{"compound": "MgNiO2", "space_group": "R-3m", "method": "DFT-PBEsol", "remark": "other calculations of this phase find no net moment", "total spin moment [μB per formula unit]": 2.00}
{"compound": "FePt4AgGa2", "space_group": "P4/mmm", "method": "DFT (LDA)", "remark": "not the ground state", "total spin moment [μB per formula unit]": 3.40}
{"compound": "tetragonal double perovskite Ba2O6TaY", "method": "DFT-r2SCAN", "total spin moment [μB per formula unit]": 0.00}
{"compound": "F7KSnZr", "space_group": "Pmna, #53", "method": "PBE0", "total spin moment [μB per formula unit]": 0.00}